K4Mn3F12 (space group I41/amd); r2SCAN+U; energy above the convex hull: 0.0 meV atom⁻¹; crystal density: 3.20 g/cc
Sr3PdAs2 (space group Pnma), interstitial N; a hydrogen-like model (on r2SCAN+rVV10's band mass) (remark: a hydrogen-like estimate); acceptor ionisation energy (E_A − E_V): 0.02 eV; depth of the defect's deepest level from the nearer band edge: 0.02 eV
1L-h-BN in contact with 1T-TaS2; r2SCAN+rVV10 with HSE06 band edges; electron barrier height: 4.132 eV; hole barrier height: 1.489 eV
LaIr2P2 (space group P4/nmm, No. 129); r2SCAN; minimum Ir–P interatomic distance: 2.36 Å; minimum La–P interatomic distance: 3.14 Å
baddeleyite-type HfO2, pair made of substitutional lutetium on the hafnium site and substitutional barium on the hafnium site; r2SCAN (remark: the host may rearrange around Ba_Hf–Lu_Hf(-1)); metastable trap level E_t − E_v (−/2−): 0.96 eV
Zr2TaAl (space group P4/mmm); r2SCAN; mean Bader charge on zirconium atoms: 0.90 e; mean Bader charge on tantalum atoms: -0.92 e; mean Bader charge on aluminum atoms: -0.89 e
DyMoO4Br (space group P-1); r2SCAN; K/μ: 1.88; longitudinal wave speed c_L: 3.49 km s⁻¹; shear-wave speed c_s: 1.95 km s⁻¹; average sound velocity: 2.17 km s⁻¹; Debye temperature: 248 K; minimal lattice thermal conductivity (k_min): 0.61 W/m·K
RbAcTe2O8 (space group C2/m); r2SCAN; number of electrons in occupied 5s states per Te atom: 0.7; barycentre of the filled part of the Te 5s band referenced to the valence band edge E_v: -9.30 eV; number of electrons in occupied 5p states per Te atom: 1.3; barycentre of the filled part of the Te 5p band referenced to the valence band edge E_v: -5.14 eV; number of electrons in occupied 2p states per O atom: 4.9; barycentre of the filled part of the O 2p band referenced to the valence band edge E_v: -2.18 eV